{"formula": "rhombohedral LiYF2I2", "sg": "R3m, no. 160", "xc": "SevenNet-l3i5+D3(BJ) (machine-learned potential)", "cell volume V (hexagonal axes) [Å³]": 436.3, "number of atoms in the cell": 18}
{"formula": "tetragonal RbGeBr3", "sg": "P4/mbm, no. 127", "xc": "r2SCAN+rVV10", "cell volume V [Å³]": 321.6, "number of atoms in the cell": 10}
{"formula": "orthorhombic BeHg2Te3", "sg": "Cmc21, no. 36", "xc": "PBEsol", "cell volume V [Å³]": 710.5, "number of atoms in the cell": 24}
{"formula": "trigonal GaB2PAs2", "sg": "P3m1, no. 156", "xc": "r2SCAN", "cell volume V [Å³]": 94.83, "number of atoms in the cell": 6}
{"formula": "rhombohedral AgNbO3", "sg": "R3c, no. 161", "xc": "HSE06", "cell volume V (hexagonal axes) [Å³]": 368.7, "number of atoms in the cell": 30}
{"formula": "orthorhombic La3YCo4", "sg": "Imm2, no. 44", "xc": "MACE-MPA-0 (machine-learned potential)", "cell volume V (16 atoms) [Å³]": 350.2}
{"formula": "rhombohedral BaSrSe2O6", "sg": "R-3, no. 148", "xc": "SevenNet-0+D3(BJ) (machine-learned potential)", "cell volume V (hexagonal axes) [Å³]": 547.2, "number of formula units Z": 3, "volume per atom [Å³]": 18.24}
{"formula": "orthorhombic TaAgInSn", "sg": "Pmmm, no. 47", "xc": "vdW-DF-cx", "cell volume V (4 atoms) [Å³]": 77.57}